{"compound": "InRu₃Zr₂", "space_group": "P4/mmm", "method": "PET-MAD-S 1.6 (machine-learned potential)", "lowest optical phonon at the zone centre (negative if imaginary) [cm⁻¹]": 85.27}
{"compound": "CuLa₃GeS₇", "space_group": "P6₃", "system": "substitutional N on the S site, site 6c at 0.11 0.59 0.73", "method": "r²SCAN with HSE06 band edges", "remark": "further charges may be stable", "unpaired electrons (charge 0)": 1, "unpaired electrons (charge -1)": 0.00}
{"compound": "Mo₂N(001) covered by SrF₂(110)", "method": "r²SCAN+rVV10", "remark": "an idealized interface; this method failed its lab check", "inverse interface capacitance with frozen ions [m²/F]": 1.3, "added equivalent oxide thickness with frozen ions [Å]": 0.4}
{"compound": "CdZn3SeTe3", "space_group": "Amm2", "method": "r²SCAN+D4", "formation energy [eV per atom]": -0.56}
{"compound": "C₇H₇NO₃", "space_group": "P-1", "method": "r²SCAN+rVV10", "energy above hull [meV/atom]": 243, "cohesive energy [eV/atom]": 4.99, "density [g/cm³]": 1.50}
{"compound": "ordered Ge₀.₃₇₅Si₀.₆₂₅C", "space_group": "P3m1", "method": "r²SCAN+rVV10", "theoretical band gap [eV]": 0.00}
{"compound": "Ba₂AlTaO₆ (barium aluminum tantalate)", "space_group": "Fm-3m", "method": "HSEsol", "theoretical smallest direct gap [eV]": 5.225}
{"compound": "theta-aluminum(III) oxide", "system": "substitutional Ga on the Al site paired with a vacant Al site", "method": "PBE0", "remark": "the host may rearrange around v_Al(+1)", "binding energy (positive if they attract) (Ga_Al(0) + v_Al(+1) → Ga_Al–v_Al(+1)) [eV]": -0.71}
{"compound": "Zr2N2Te", "space_group": "P-3m1", "method": "r²SCAN+rVV10", "net magnetic moment [μB per atom]": 0.00}
{"compound": "CsPbBr3", "space_group": "P4/mbm", "method": "HSE06+SOC", "undoped carriers of each sign (900 K) [per cm³]": 2.5e+15}
{"compound": "Sc₄CaO₆", "space_group": "Cmcm", "method": "DFT-r2SCAN", "formation energy [eV per atom]": -3.47}
{"compound": "TaCoSr₄O₈", "space_group": "Cmmm", "method": "r²SCAN+U", "remark": "without LO-TO splitting", "highest zone-center phonon frequency [cm⁻¹]": 867}